First-principles data

C10H12Cl2N4O2Zn (space group P-1)
functional: r2SCAN+rVV10 shifted to the HSE06 gap
direct absorption edge (α = 1 μm⁻¹): 4.22 eV
computed optical absorption onset relative to Eg: 0.03 eV
direct absorption edge (α = 10 μm⁻¹): 4.81 eV
direct contribution to the absorption coefficient at 589 nm: 0.00 per μm
η_max of an ideal 0.5 μm thick solar cell (direct transitions only): 0.0 %

C10H9ClN4S (space group P-1)
functional: r2SCAN+rVV10 shifted to the HSE06 gap
direct absorption edge (α = 1 μm⁻¹): 3.09 eV
computed optical absorption onset relative to Eg: 0.07 eV
direct absorption edge (α = 10 μm⁻¹): 3.27 eV
direct contribution to the absorption coefficient at 589 nm: 0.00 per μm
η_max of an ideal 0.5 μm thick solar cell (direct transitions only): 3.5 %

Tl2U3HfO12 (thallium uranium hafnium oxide) (space group R-3m, #166)
functional: r2SCAN shifted to the HSE06 gap
direct absorption edge (α = 1 μm⁻¹): 4.10 eV
computed optical absorption onset relative to Eg: 0.46 eV
direct absorption edge (α = 10 μm⁻¹): 4.35 eV
direct contribution to the absorption coefficient at 589 nm: 0.00 per μm
η_max of an ideal 0.5 μm thick solar cell (direct transitions only): 0.1 %

C4H10ClN (space group Pnma, #62)
functional: r2SCAN+rVV10 shifted to the HSE06 gap
direct absorption edge (α = 1 μm⁻¹): 6.80 eV
computed optical absorption onset relative to Eg: 0.19 eV
direct absorption edge (α = 10 μm⁻¹): 7.24 eV
direct contribution to the absorption coefficient at 589 nm: 0.00 per μm
η_max of an ideal 0.5 μm thick solar cell (direct transitions only): 0.0 %